B2 RhSc by PET-MAD (a learned potential that was trained on r2SCAN), at its own relaxed structure and not DFT's -> unit cell volume 32.96 Å³, number of atoms in the cell 2
C₂N₃Zr₅ in R3̄m, #166 by DFT-PBE -> unit-cell volume (hexagonal axes) 375.9 Å³, number of atoms in the cell 30
F₃MoO₃Rb₃ in R3, #146 by DFT-HSE06 -> conventional cell volume (hexagonal axes) 582.6 Å³, number of atoms in the cell 30
Cs3Rb2AuSb2 in R-3m by DFT-PBEsol -> conventional cell volume (hexagonal axes) 998.5 Å³, number of formula units Z 3
ZrTi2Te4 in C2/m by r2SCAN+rVV10 -> volume of the unit cell (14 atoms) 360.2 Å³
Ba₃HfO₉Sc₂ in P3̄m1, #164 by DFT-PBEsol -> unit-cell volume 214.8 Å³, number of formula units Z 1
BrCu₂I₂Rb in Imm2, #44 by r2SCAN+rVV10 -> unit-cell volume (12 atoms) 374.9 Å³, volume per atom 31.24 Å³
GeMoO₅ in P1̄, #2 by r2SCAN+rVV10 -> unit-cell volume 144.9 Å³, number of formula units Z 2
lead zirconate titanate 50/50 (Pb₂ZrTiO₆) in P4/mmm, #123 by DFT-PBEsol -> unit cell volume (10 atoms) 131.4 Å³
AgNi₄Sn in F4̄3m, #216 by r2SCAN+rVV10 -> unit cell volume 310.5 Å³, number of formula units Z 4, volume per atom 12.94 Å³
GeMo₂ in I4/mmm, #139 by DFT-PBEsol -> volume of the conventional unit cell 89.03 Å³, number of formula units Z 2, volume per atom 14.84 Å³
PdTl2Br4Cl2 in I4/mmm by DFT-r2SCAN -> volume of the unit cell (Z = 2) 521.4 Å³
CoGaO₆Sr in P3̄1m, #162 by DFT-r2SCAN -> unit cell volume 229.9 Å³, number of formula units Z 2
VNi in P2/m by DFT-PBEsol -> conventional cell volume (6 atoms) 68.70 Å³
cubic ZrO2 in Fm-3m by SCAN -> cell volume 130.5 Å³, number of formula units Z 4
As₄Ba₂Be₂Th in C2/m, #12 by r2SCAN+rVV10 -> unit cell volume (18 atoms) 454.9 Å³